First-principles data

Formula, Space group, Method, Result
trigonal AgAlCl6Cs2, "P-3m1, No. 164", r2SCAN+rVV10, electric field gradient Vzz at Cs 5.29 ×10²¹ V/m²; asymmetry parameter η of the Cs EFG tensor 0.00; absolute value of eQV_zz/h at the cesium nucleus 0.438 MHz; maximum cesium nuclear quadrupole resonance (NQR) frequency 0.094 MHz; electric field gradient Vzz at Ag -3.00 ×10²¹ V/m²; asymmetry parameter η of the Ag EFG tensor 0.00
orthorhombic AgBr4LiMg, "Imma, No. 74", r2SCAN+rVV10, electric field gradient Vzz at Li 0.048 ×10²¹ V/m²; asymmetry parameter η of the Li EFG tensor 0.15; absolute value of eQV_zz/h at the lithium nucleus 0.047 MHz; maximum lithium nuclear quadrupole resonance (NQR) frequency 0.023 MHz; electric field gradient Vzz at Ag -2.50 ×10²¹ V/m²; asymmetry parameter η of the Ag EFG tensor 0.96
orthorhombic Al2MgPd, "Cmcm, No. 63", DFT (r2SCAN), electric field gradient Vzz at Mg 2.03 ×10²¹ V/m²; asymmetry parameter η of the Mg EFG tensor 0.96; absolute value of eQV_zz/h at the magnesium nucleus 9.76 MHz; maximum magnesium nuclear quadrupole resonance (NQR) frequency 2.60 MHz; electric field gradient Vzz at Pd 4.37 ×10²¹ V/m²; asymmetry parameter η of the Pd EFG tensor 0.09
triclinic CuC4NH3I, "P-1, No. 2", r2SCAN+rVV10, electric field gradient Vzz at Cu -5.54 ×10²¹ V/m²; asymmetry parameter η of the Cu EFG tensor 0.12; absolute value of eQV_zz/h at the copper nucleus 29.5 MHz; maximum copper nuclear quadrupole resonance (NQR) frequency 14.8 MHz; electric field gradient Vzz at N -6.26 ×10²¹ V/m²; asymmetry parameter η of the N EFG tensor 0.04
orthorhombic AgGaInZr, "Pmmm, No. 47", DFT (r2SCAN), electric field gradient Vzz at In 13.6 ×10²¹ V/m²; asymmetry parameter η of the In EFG tensor 0.48; absolute value of eQV_zz/h at the indium nucleus 255 MHz; maximum indium nuclear quadrupole resonance (NQR) frequency 41.7 MHz; electric field gradient Vzz at Ga 10.6 ×10²¹ V/m²; asymmetry parameter η of the Ga EFG tensor 0.28
NbPdZn, Cmcm, DFT (r2SCAN), electric field gradient Vzz at Nb 7.35 ×10²¹ V/m²; asymmetry parameter η of the Nb EFG tensor 0.01; absolute value of eQV_zz/h at the niobium nucleus 56.8 MHz; maximum niobium nuclear quadrupole resonance (NQR) frequency 9.47 MHz; electric field gradient Vzz at Pd 4.45 ×10²¹ V/m²; asymmetry parameter η of the Pd EFG tensor 0.42
Ba2Pd3PtGa4, P-4m2, DFT (r2SCAN), electric field gradient Vzz at Ba 2.49 ×10²¹ V/m²; asymmetry parameter η of the Ba EFG tensor 0.67; absolute value of eQV_zz/h at the barium nucleus 14.2 MHz; maximum barium nuclear quadrupole resonance (NQR) frequency 7.61 MHz
rhombohedral Br8Ca3Hg, "R-3m, No. 166", r2SCAN+rVV10, electric field gradient Vzz at Ca 0.71 ×10²¹ V/m²; asymmetry parameter η of the Ca EFG tensor 0.26; absolute value of eQV_zz/h at the calcium nucleus 0.702 MHz; maximum calcium nuclear quadrupole resonance (NQR) frequency 0.150 MHz
AgMg2AlTe4, I-42m, r2SCAN+rVV10, electric field gradient Vzz at Al -0.054 ×10²¹ V/m²; asymmetry parameter η of the Al EFG tensor 0.00; absolute value of eQV_zz/h at the aluminum nucleus 0.192 MHz; maximum aluminum nuclear quadrupole resonance (NQR) frequency 0.058 MHz; electric field gradient Vzz at Te 18.6 ×10²¹ V/m²; asymmetry parameter η of the Te EFG tensor 0.05
orthorhombic AlAs2CsZn, "Cmme, No. 67", r2SCAN+rVV10, electric field gradient Vzz at As 5.19 ×10²¹ V/m²; asymmetry parameter η of the As EFG tensor 0.22; absolute value of eQV_zz/h at the arsenic nucleus 39.0 MHz; maximum arsenic nuclear quadrupole resonance (NQR) frequency 19.7 MHz
monoclinic Cu2Ni2Rh, "C2/m, No. 12", DFT (r2SCAN), electric field gradient Vzz at Cu 0.72 ×10²¹ V/m²; asymmetry parameter η of the Cu EFG tensor 0.84; absolute value of eQV_zz/h at the copper nucleus 3.81 MHz; maximum copper nuclear quadrupole resonance (NQR) frequency 2.12 MHz
tetragonal Cu3Sr2Zn5, "P-4m2, No. 115", DFT (r2SCAN), electric field gradient Vzz at Sr 1.20 ×10²¹ V/m²; asymmetry parameter η of the Sr EFG tensor 0.05; absolute value of eQV_zz/h at the strontium nucleus 8.83 MHz; maximum strontium nuclear quadrupole resonance (NQR) frequency 1.47 MHz
Pd3CuSb8, R-3, DFT (r2SCAN), electric field gradient Vzz at Pd -2.17 ×10²¹ V/m²; asymmetry parameter η of the Pd EFG tensor 0.39; absolute value of eQV_zz/h at the palladium nucleus 34.6 MHz; maximum palladium nuclear quadrupole resonance (NQR) frequency 10.1 MHz; electric field gradient Vzz at Cu -0.99 ×10²¹ V/m²; asymmetry parameter η of the Cu EFG tensor 0.00
monoclinic ScTe4Zr, "P2/m, No. 10", r2SCAN+rVV10, electric field gradient Vzz at Sc -1.19 ×10²¹ V/m²; asymmetry parameter η of the Sc EFG tensor 0.36; absolute value of eQV_zz/h at the scandium nucleus 6.35 MHz; maximum scandium nuclear quadrupole resonance (NQR) frequency 1.34 MHz; electric field gradient Vzz at Zr -2.81 ×10²¹ V/m²; asymmetry parameter η of the Zr EFG tensor 0.48
Mg2ZrZn6, P6/mmm, DFT (r2SCAN), electric field gradient Vzz at Mg -0.60 ×10²¹ V/m²; asymmetry parameter η of the Mg EFG tensor 0.00; absolute value of eQV_zz/h at the magnesium nucleus 2.86 MHz; maximum magnesium nuclear quadrupole resonance (NQR) frequency 0.859 MHz; electric field gradient Vzz at Zr -2.04 ×10²¹ V/m²; asymmetry parameter η of the Zr EFG tensor 0.00
WNi4Ru, F-43m, DFT (r2SCAN), electric field gradient Vzz at W 0.00 ×10²¹ V/m²; electric field gradient Vzz at Ni 0.31 ×10²¹ V/m²; asymmetry parameter η of the Ni EFG tensor 0.00; absolute value of eQV_zz/h at the nickel nucleus 1.21 MHz; maximum nickel nuclear quadrupole resonance (NQR) frequency 0.607 MHz; electric field gradient Vzz at Ru 0.00 ×10²¹ V/m²
tetragonal Cu3VZn2, "P4/mmm, No. 123", DFT (r2SCAN), electric field gradient Vzz at V 0.37 ×10²¹ V/m²; asymmetry parameter η of the V EFG tensor 0.00; absolute value of eQV_zz/h at the vanadium nucleus 0.467 MHz; maximum vanadium nuclear quadrupole resonance (NQR) frequency 0.100 MHz; electric field gradient Vzz at Zn -0.93 ×10²¹ V/m²; asymmetry parameter η of the Zn EFG tensor 0.00
triclinic Al2Au5Ga2, "P-1, No. 2", DFT (r2SCAN), electric field gradient Vzz at Ga 6.68 ×10²¹ V/m²; asymmetry parameter η of the Ga EFG tensor 0.26; absolute value of eQV_zz/h at the gallium nucleus 27.6 MHz; maximum gallium nuclear quadrupole resonance (NQR) frequency 14.0 MHz; electric field gradient Vzz at Al 2.23 ×10²¹ V/m²; asymmetry parameter η of the Al EFG tensor 0.43
cubic P2Sr4Te, "Fd-3m, No. 227", r2SCAN+rVV10, electric field gradient Vzz at Te 0.00 ×10²¹ V/m²
tetragonal Cr2Ir9Ni, "P4/mmm, No. 123", DFT (r2SCAN), electric field gradient Vzz at Cr -0.44 ×10²¹ V/m²; asymmetry parameter η of the Cr EFG tensor 0.00; absolute value of eQV_zz/h at the chromium nucleus 1.59 MHz; maximum chromium nuclear quadrupole resonance (NQR) frequency 0.793 MHz; electric field gradient Vzz at Ni -0.56 ×10²¹ V/m²; asymmetry parameter η of the Ni EFG tensor 0.00
triclinic C7H11N3O2S, "P-1, No. 2", r2SCAN+rVV10, electric field gradient Vzz at S -24.0 ×10²¹ V/m²; asymmetry parameter η of the S EFG tensor 0.65; absolute value of eQV_zz/h at the sulfur nucleus 40.3 MHz; maximum sulfur nuclear quadrupole resonance (NQR) frequency 21.5 MHz
orthorhombic La4SSb2Te, "Imma, No. 74", r2SCAN+rVV10, electric field gradient Vzz at Te 3.23 ×10²¹ V/m²; asymmetry parameter η of the Te EFG tensor 0.42; electric field gradient Vzz at S 0.78 ×10²¹ V/m²; asymmetry parameter η of the S EFG tensor 0.29; absolute value of eQV_zz/h at the sulfur nucleus 1.32 MHz; maximum sulfur nuclear quadrupole resonance (NQR) frequency 0.667 MHz
orthorhombic Ag3CsPr2Te5, "Cmcm, No. 63", r2SCAN+rVV10, electric field gradient Vzz at Cs 3.56 ×10²¹ V/m²; asymmetry parameter η of the Cs EFG tensor 0.85; absolute value of eQV_zz/h at the cesium nucleus 0.296 MHz; maximum cesium nuclear quadrupole resonance (NQR) frequency 0.058 MHz
orthorhombic GaY3Zn3, "Imm2, No. 44", DFT (r2SCAN), electric field gradient Vzz at Ga 6.57 ×10²¹ V/m²; absolute value of eQV_zz/h at the gallium nucleus 27.2 MHz; maximum gallium nuclear quadrupole resonance (NQR) frequency 13.6 MHz